r²SCAN+rVV10 predicts that CsRb₂Te₂ in #63 has a reflectance (450 nm) of 19 %, a reflectance (550 nm) of 14 %, a reflectance (633 nm) of 12 % and a reflectance (650 nm) of 11 %.